We ran PET-OMAD-S (machine-learned potential) on TaNbC$_{2}$ (Pm) and found that its volume of the unit cell is 143.8 Å³ and its number of formula units Z is 3.
We ran r2SCAN on stannic sulfide (Fd$\bar{3}$m) and found that its volume of the unit cell (Z = 16) is 1135 Å³.
When RbAlAs$_{2}$O$_{7}$ (P$\bar{1}$) is calculated with r2SCAN, the volume of the unit cell (Z = 2) is 306.2 Å³.
When indium monoantimonide is calculated with PBE+D3(BJ), the volume of the unit cell is 280.3 Å³, the number of formula units Z is 4 and the volume per atom is 35.04 Å³.
We ran r2SCAN on TaMnGe (P-62m) and found that its volume of the unit cell is 134.8 Å³ and its number of formula units Z is 3.
We ran r2SCAN on LaYPdAg (F-43m) and found that its volume of the unit cell (Z = 4) is 391.4 Å³.
We ran LDA on Cs6KNaS4 (I-42m) and found that its volume of the unit cell is 901.7 Å³, its number of formula units Z is 2 and its volume per atom is 37.57 Å³.
We ran PBEsol on Ti$_{5}$In$_{4}$Ga (P4/mmm) and found that its volume of the unit cell is 177.6 Å³ and its number of atoms in the cell is 10.
When TiCoAl$_{5}$ (P4/mmm) is calculated with mBEEF, the volume of the unit cell is 104.2 Å³ and the number of atoms in the cell is 7.
We ran r2SCAN on MnAs$_{8}$Te (P2$_{1}$/m) and found that its volume of the unit cell is 511.0 Å³ and its number of formula units Z is 2.
When potassium hexabromotitanate(IV) (P2$_{1}$/c) is calculated with PBE, the volume of the unit cell is 624.6 Å³, the number of atoms in the cell is 18 and the volume per atom is 34.70 Å³.
We ran MS0 on Ga$_{3}$AlP$_{3}$As (Amm2) and found that its volume of the unit cell (16 atoms) is 337.3 Å³.